TaTe2 (space group Pnma)
functional: r2SCAN+rVV10
5d orbital population per Ta atom (occupied states): 4.1
centre of gravity of the occupied Ta 5d states with respect to the Fermi energy: -2.26 eV
5s orbital population per Te atom (occupied states): 1.8
centre of gravity of the occupied Te 5s states with respect to the Fermi energy: -11.25 eV
5p orbital population per Te atom (occupied states): 4.2
centre of gravity of the occupied Te 5p states with respect to the Fermi energy: -2.92 eV

CrCuBaS3 (space group P21/m)
functional: r²SCAN
3p orbital population per S atom (occupied states): 5.0
S 3p-band center vs. VBM (occupied states): -3.70 eV

Cu2K3O4 (space group Cmcm)
functional: r²SCAN
3p orbital population per K atom (occupied states): 5.9
K 3p-band center vs. VBM (occupied states): -13.72 eV
3d orbital population per Cu atom (occupied states): 9.1
Cu 3d-band center vs. VBM (occupied states): -3.42 eV
2p orbital population per O atom (occupied states): 5.1
O 2p-band center vs. VBM (occupied states): -3.10 eV

RhTlCs2F6 (space group Fm-3m)
functional: r²SCAN
5p orbital population per Cs atom (occupied states): 5.9
Cs 5p-band center vs. VBM (occupied states): -7.34 eV
6s orbital population per Tl atom (occupied states): 1.8
Tl 6s-band center vs. VBM (occupied states): -3.08 eV
6p orbital population per Tl atom (occupied states): 0.4
Tl 6p-band center vs. VBM (occupied states): -5.53 eV